{"formula": "Al2GeNi3", "sg": "P-3m1", "xc": "DFT (r2SCAN)", "unit-cell volume (Z = 1) [Å³]": 70.92, "volume per atom [Å³]": 11.82}
{"formula": "rutile tin dioxide", "sg": "P42/mnm", "xc": "DFT-PBEsol", "volume of the conventional unit cell [Å³]": 73.45, "number of atoms in the cell": 6}